DFT results

crystal & symmetry & system & theory & remark & result \\
\hline
PbUO$_2$(SeO$_3$)$_2$ & Pmc2$_1$, #26 & O self-interstitial, at the chemical potential limit most favorable to the defect & r2SCAN with HSE06 band edges & further charges may be stable & formation energy with Fermi level at valence band top (charge 0) 1.27 eV \\
HP-clinoenstatite magnesium metasilicate & - & substitutional Ce impurity at the Mg site, lattice site 4e (0, 0.73, 0.25), growth environment where the defect forms most readily & r2SCAN with HSE06 band edges & - & formation energy with Fermi level at valence band top (charge +2) -4.58 eV; formation energy with Fermi level at valence band top (charge +1) -2.50 eV; formation energy with Fermi level at valence band top (charge 0) 3.93 eV; formation energy with Fermi level at valence band top (charge -1) 9.48 eV; formation energy with Fermi level at valence band top (charge -3) 22.13 eV \\